Q: What does DFT (PBEsol) give for trigonal Al$_{3}$As$_{2}$Sb [P3m1]?
A: The unit cell volume (Z = 1) is 149.8 Å³.

Q: What does PET-OMAD-S (machine-learned potential) give for AgCuCs4As2 [C2/m]?
A: The unit cell volume is 545.4 Å³ and the number of atoms in the cell is 16.

Task: estimate the r2SCAN+rVV10 result for trigonal CsRb$_{2}$I$_{3}$ [P$\bar{3}$m1].
Answer: unit cell volume (Z = 1) 307.0 Å³

Task: estimate the PET-OMat-S (machine-learned potential) result for cubic Ca$_{2}$CuGa [Fm$\bar{3}$m].
Answer: unit cell volume 377.8 Å³ and number of atoms in the cell 16